When BaPrMn2O6 (P4/mmm) is calculated with r²SCAN+U, the plasma frequency is 3.54 eV, the rms Fermi velocity is 7.82 ×10⁵ m/s, the resistivity times mean free path is 30.6 ×10⁻¹⁶ Ω m², the lowest plasma frequency is 3.53 eV, the highest plasma frequency is 3.57 eV and the resistivity times mean free path along best axis is 30.4 ×10⁻¹⁶ Ω m².
When Sr2In2Bi3 (C2/m) is calculated with r²SCAN+rVV10, the plasma frequency is 1.54 eV, the rms Fermi velocity is 4.09 ×10⁵ m/s, the resistivity times mean free path is 92.5 ×10⁻¹⁶ Ω m², the lowest plasma frequency is 0.88 eV, the highest plasma frequency is 1.98 eV and the resistivity times mean free path along best axis is 63.2 ×10⁻¹⁶ Ω m².